Calculated properties

Within Boltzmann equation in r2SCAN, TlSe-type TlInTe₂ is found to have a mean relative phonon linewidth at 300 K (BTE, r2SCAN) of 13.79 %.
Within Boltzmann equation in r2SCAN+rVV10, cubic HgTe (F4̄3m, No. 216) (temperature: 300) is found to have a mean relative phonon linewidth at 300 K (BTE, r2SCAN) of 10.62 %.
Within Boltzmann equation in r2SCAN, Ag6 Cd3 S3 Sb4 Se9 (R3, No. 146) is found to have a mean relative phonon linewidth at 300 K (BTE, r2SCAN) of 41.39 %.
Gd1 Lu3 O6 (Ia3̄, No. 206) (temperature: 300) was studied in Boltzmann equation in r2SCAN, where its mean relative phonon linewidth at 300 K (BTE, r2SCAN) equals 1.48 %.
Cd3 Mn1 Te4 (I4̄2m, No. 121) (temperature: 300, grain: 50) was studied in Boltzmann equation in r2SCAN, where its mean relative phonon linewidth at 300 K (BTE, r2SCAN) equals 1.95 % and its Wigner coherence term as a fraction of the total lattice thermal conductivity at 300 K (r2SCAN, Boltzmann transport) equals 1.94 %.